copper(I) aluminate [I$\bar{4}$2d] / DFT (r2SCAN) / nearest neighbours (Al–O): 1.76 Å / nearest neighbours (Cu–O): 2.11 Å
TiPtAl [P6$_3$/mmc] / DFT (r2SCAN) / nearest neighbours (Pt–Al): 2.54 Å / nearest neighbours (Ti–Ti): 2.75 Å
CaZrTaIr$_2$ [I$\bar{4}$m2] / DFT (r2SCAN) / nearest neighbours (Ir–Ir): 2.57 Å / nearest neighbours (Ta–Ir): 2.63 Å / nearest neighbours (Zr–Ir): 2.63 Å / nearest neighbours (Ca–Ir): 3.42 Å
Y$_3$CrAl$_3$Ge$_2$ [P$\bar{6}$2m] / DFT (r2SCAN) / nearest neighbours (Cr–Al): 2.70 Å / nearest neighbours (Al–Ge): 2.73 Å / nearest neighbours (Y–Cr): 2.89 Å
RbCuAu2S2 [C2/m] / r2SCAN+rVV10 / nearest neighbours (Cu–S): 2.16 Å / nearest neighbours (Au–S): 2.34 Å / nearest neighbours (Rb–S): 3.37 Å
Ba3SrGa2 [Pmc21] / DFT (r2SCAN) / nearest neighbours (Ba–Ga): 3.35 Å / nearest neighbours (Sr–Ga): 3.42 Å
Sn$_3$Te$_2$S$_2$ [C2/m] / r2SCAN+rVV10 / nearest neighbours (Sn–S): 2.64 Å / nearest neighbours (Sn–Te): 3.00 Å
SrIrIn6 [Pmma] / DFT (r2SCAN) / nearest neighbours (Ir–In): 2.62 Å / nearest neighbours (In–In): 3.02 Å / nearest neighbours (Sr–In): 3.27 Å
Mg3ZnPo4 [P-43m] / r2SCAN+rVV10 / nearest neighbours (Zn–Po): 2.75 Å / nearest neighbours (Mg–Po): 2.86 Å
caesium manganate [Cc] / r2SCAN+U / nearest neighbours (Mn–O): 1.64 Å / nearest neighbours (Cs–O): 2.95 Å
Pd$_4$SiP [Pnma] / DFT (r2SCAN) / nearest neighbours (Pd–P): 2.32 Å / nearest neighbours (Pd–Si): 2.47 Å
TiPd$_3$In [C2/m] / DFT (r2SCAN) / nearest neighbours (Ti–Pd): 2.62 Å / nearest neighbours (Pd–Pd): 2.71 Å / nearest neighbours (Pd–In): 2.74 Å
Zr2Ni5Rh [Pbam] / DFT (r2SCAN) / nearest neighbours (Ni–Ni): 2.61 Å / nearest neighbours (Zr–Ni): 2.62 Å / nearest neighbours (Zr–Rh): 2.66 Å
Ca$_2$Au$_3$Al$_4$Ge$_2$ [Cmmm] / DFT (r2SCAN) / nearest neighbours (Ge–Ge): 2.50 Å / nearest neighbours (Au–Ge): 2.52 Å / nearest neighbours (Au–Al): 2.57 Å / nearest neighbours (Ca–Ge): 3.21 Å
C$_{12}$H$_{16}$Br$_2$N$_4$NiO$_4$ [P2$_1$/c] / r2SCAN+rVV10 / nearest neighbours (H–Br): 2.30 Å
laurionite-type lead iodide hydroxide / DFT (r2SCAN) / nearest neighbours (O–H): 0.97 Å / nearest neighbours (Pb–O): 2.38 Å / nearest neighbours (H–I): 3.06 Å
Na$_2$ZnSi$_2$S$_6$ [Cc] / DFT (r2SCAN) / nearest neighbours (Si–S): 2.08 Å / nearest neighbours (Zn–S): 2.34 Å / nearest neighbours (Na–S): 2.78 Å
La$_3$Ga$_8$ [Immm] / DFT (r2SCAN) / nearest neighbours (Ga–Ga): 2.46 Å / nearest neighbours (La–Ga): 3.30 Å
La$_2$Ag$_2$Au [Amm2] / DFT (r2SCAN) / nearest neighbours (Ag–Au): 2.80 Å / nearest neighbours (Ag–Ag): 2.89 Å / nearest neighbours (La–Ag): 3.13 Å / nearest neighbours (La–Au): 3.14 Å
CsSbO(OH)4 [P-1] / DFT (r2SCAN) / nearest neighbours (O–H): 0.97 Å / nearest neighbours (Sb–O): 1.97 Å / nearest neighbours (Cs–O): 3.05 Å
CdCoFeF$_6$ [P4$_2$nm] / r2SCAN+U / nearest neighbours (Co–F): 2.02 Å / nearest neighbours (Fe–F): 2.03 Å / nearest neighbours (Cd–F): 2.18 Å
CaRhGe$_2$ [Immm] / DFT (r2SCAN) / nearest neighbours (Ge–Ge): 2.46 Å / nearest neighbours (Rh–Ge): 2.47 Å / nearest neighbours (Ca–Ge): 2.99 Å
Rb$_2$Tl$_2$PbCl$_6$ [C2/m] / r2SCAN+rVV10 / nearest neighbours (Pb–Cl): 2.90 Å / nearest neighbours (Tl–Cl): 3.14 Å / nearest neighbours (Rb–Cl): 3.22 Å
SrLaCuTeS$_2$ [Cmcm] / r2SCAN+rVV10 / nearest neighbours (Cu–S): 2.33 Å / nearest neighbours (Cu–Te): 2.64 Å / nearest neighbours (La–S): 2.88 Å / nearest neighbours (Sr–S): 3.04 Å